First-principles data

Formula  Space group  Case  Theory  Remark  Electronic specific heat coefficient C_el/T [mJ/(mol K²)]
orthorhombic Co2PtCu2  Immm  -  PBEsol+DMFT  -  75.50
tetragonal SrNi2Si2N  I4/mmm  ε_[100] = +3%, uniaxial  PBEsol+DMFT  -  5.394
trigonal NbMoCo  P3m1  -  PBEsol+DMFT  -  11.718
(110) cubic MgIrCoAl surface  F-43m  d_slab = 4.2 Å  PBEsol+DMFT  -  58.84
hexagonal InVSe2  P-6m2  under +1.5% shear between [0001] and [1-100]  PBEsol+DMFT  -  5.856
tetragonal Fe2WCSn  P4/mmm  in the unit cell of Fe2CrCSn  PBEsol+DMFT  -  106.80
tetragonal ordered CoIn0.2Al0.8  P4/mmm  -  PBEsol+DMFT  -  3.216
trigonal CoMn  P3m1  biaxially strained by -2.4% in the (10-10) plane  PBEsol+DMFT  -  12.740
CrRuIrGa  F-43m  (110) surface, 4.2 Å film  PBEsol+DMFT  not the ground state  13.552
rhombohedral ZrTaFeAl3  R3m  -  PBEsol+DMFT  -  24.942
Y2FePt3Si4  P-4m2  -  PBEsol+DMFT  -  12.43
TiRh2Al3  -  thin film exposing the (110) face, about 8 Å thick, orientation given in the ordered crystal's axes, with ruthenium in place of the outermost aluminum  PBEsol+DMFT  -  19.242
Co3PtAl4  Im-3m  -  PBEsol+DMFT  -  36.952
Hf3MoSe6  R-3  -  PBEsol+DMFT  -  34.29
(110) cubic CoNiAs surface  F-43m  d_slab = 5.7 Å  PBEsol+DMFT  -  10.473
MnFePdNi  P3m1  -  PBEsol+DMFT  -  23.508
CrNi6Al  P4/mmm  -  PBEsol+DMFT  -  52.880
CoNi2Se4  C2/m  (010) surface, 7.2 Å film  PBEsol+DMFT  -  10.528
trigonal HfTiVTe6  P3m1  biaxially strained by -0.8% in the (0001) plane  PBEsol+DMFT  -  26.919
(110) tetragonal Hf2CrIn surface  P4/mmm  d_slab = 4.6 Å  PBEsol+DMFT  -  10.780
hexagonal FeB2  P6/mmm  -  PBEsol+DMFT  -  9.273
orthorhombic Sc4CoGa3  Pmm2  -  PBEsol+DMFT  -  16.464
tetragonal CoNi2Zn  P4/mmm  -  PBEsol+DMFT  -  65.72
rhombohedral Mo2W5  R-3m  -  PBEsol+DMFT  -  7.294
rhombohedral V6C3N  R3  -  PBEsol+DMFT  -  24.20
(111) cubic Rh3Ni surface  Pm-3m  d_slab = 4.3 Å  PBEsol+DMFT  -  43.60
hexagonal ZrNbGaC  P-6m2  -  PBEsol+DMFT  -  3.300
NbPdAu7  Imm2  -  PBEsol+DMFT  -  22.788
tetragonal NiAuSn4  P4/mmm  -  PBEsol+DMFT  -  6.120
orthorhombic BaSrCu3O5  Amm2  -  PBEsol+DMFT  -  11.08
tetragonal Ba2CuNi3P8  P-4m2  -  PBEsol+DMFT  -  15.71
hexagonal Ta2RuFe3  P63/mmc  -  PBEsol+DMFT  -  26.934